DFT results

crystal	symmetry	system	functional	remark	result
Mn2TaSe4	P-1, No. 2	-	r2SCAN	-	calculated band gap with SOC 0.00 eV
VOBr2	Immm, No. 71	-	r2SCAN+U+rVV10	-	average electron effective mass 0.46 m_0
CaIrO3	Cmcm, No. 63	-	r2SCAN	-	vibrational Helmholtz energy A_vib at 50 K 65 meV atom⁻¹; vibrational Helmholtz energy A_vib at 100 K 64 meV atom⁻¹; vibrational Helmholtz energy A_vib at 200 K 56 meV atom⁻¹; vibrational Helmholtz energy A_vib at 298 K 41 meV atom⁻¹; vibrational Helmholtz energy A_vib at 600 K -43 meV atom⁻¹; vibrational Helmholtz energy A_vib at 1000 K -209 meV atom⁻¹
CH2ClHgN5	P21/c, No. 14	-	r2SCAN+rVV10	-	elastic constant C46 0.7 GPa
ErB2C2	P4/mbm, No. 127	-	r2SCAN	-	ΔE_f -0.55 eV per atom
two-layer pseudowollastonite (CaSiO3)	C2/c	F on O's site, site 8f at 0.23 0.4 0.39	r2SCAN with HSE06 band edges	-	photoluminescence linewidth at 300 K for recombination of a valence-band hole with the defect in charge state -1 0.93 eV
PdCrSbO6	P42nm, No. 102	-	r2SCAN+U and PBEsol+U	-	optical dielectric constant 8.42; ionic dielectric constant 5.43; real part of the refractive index 2.90; birefringence magnitude 0.230; normal-incidence reflectance below the band gap 0.238; electronic polarisability 16.4 Å³ per formula unit
CrN (100) (Fm-3m) with a SrS2 (112) (I4/mcm) overlayer	-	-	r2SCAN+rVV10	-	interfacial work of separation 1.12 J m⁻²; shortest interfacial contact distance 2.38 Å; interface dipole Δ -0.714 eV
Ca3Cu4Sn4	Immm	-	r2SCAN	-	ħω_p (intraband, unscreened) 3.89 eV; minimum Drude plasma frequency over polarization directions 3.52 eV; energy of the lowest-lying plasmon 13.33 eV; absorptance averaged over the solar spectrum in the opaque limit 47 %; T_vis of a 10 nm film 34 %; spectral width of the hyperbolic regime 0.00 eV
TiNbMoCo	F-43m, No. 216	-	r2SCAN	-	ε_2^inter(0.5 eV) 43; ε_2^inter(0.75 eV) 53; ε_2^inter(1 eV) 55; ε_2^inter(1.25 eV) 56; ε_2^inter(1.5 eV) 42; ε_2^inter(2 eV) 37
Sc2PtAu6	C2/m, No. 12	-	HSE06	-	calculated band gap 0.00 eV
Ba2ZnSb2	Ibam, No. 72	interstitial hydrogen (H_{i}), in the growth that favours it most	r2SCAN+rVV10 with HSE06 band edges	-	formation energy (E_F = E_g/2) 1.27 eV
Sr6FeTi3O14	P4mm, No. 99	-	HSE06	-	maximum absolute local magnetic moment on Fe (atomic-sphere integration) 3.51 μB
Ho3Ir3Ga8	Immm	-	r2SCAN	-	CIE L* 76; CIELAB red-green coordinate a* -1; b* value 2; chroma in the CIE L*a*b* colour space 2
SrTiF5	C2/c, No. 15	at 1.5 GPa	HSE06	-	frequency of the lowest Γ-point optical mode (negative values denote imaginary frequencies) 30.65 cm⁻¹
RhPtZnGa	Pmmm, No. 47	-	r2SCAN	-	minimum platinum–zinc bond distance d_min 2.62 Å; minimum rhodium–gallium bond distance d_min 2.62 Å
Ca2CoIr2	Immm	-	r2SCAN	-	electric field gradient V_zz at Ca -3.66 ×10²¹ V/m²; EFG asymmetry parameter η at the Ca site 0.68; magnitude of C_Q(Ca) 3.61 MHz; highest pure quadrupole resonance frequency of calcium 0.737 MHz; electric field gradient V_zz at Co 1.63 ×10²¹ V/m²
Ag2InGaTe4	I-4, No. 82	-	r2SCAN+rVV10	-	bulk elastic modulus 47 GPa
La2Ru2Ir3B4	Fmmm, No. 69	-	r2SCAN	-	total DOS at the Fermi energy calculated with SOC 0.57 per eV per atom; E_coh (SOC) 6.52 eV per atom
La4SiSbTe2	P2/m, No. 10	-	r2SCAN+rVV10	-	shear modulus μ 33.2 GPa; Young's modulus E 83.8 GPa; Poisson's coefficient ν 0.26; volumetric mass density 5.98 g/cc; bulk modulus −V(∂P/∂V) 58.7 GPa; elastic anisotropy index Aᵁ 1.6
C7Si	R3m, No. 160	-	mBEEF	doubtful: it includes the strain energy of another functional's geometry	ΔE_f 0.34 eV per atom
CaRu2Ge2	I4/mmm, No. 139	-	Meep, on r2SCAN	-	WGP extinction ratio at 365 nm 24.4 dB; 365 nm transmittance as a wire-grid polarizer 65 %
amorphous Ta41Zr29Hf24Y6 oxide	-	-	r2SCAN	a learned potential made the glass	ε_s 21.340
Y5ZrSb6	C2/m	neutral Zr-on-Y antisite (site 2 of 3), 36-atom cell	HSE06	-	density of electronic states g(E) within roughly 0.4 eV on either side of the Fermi level 0.277 states/eV per atom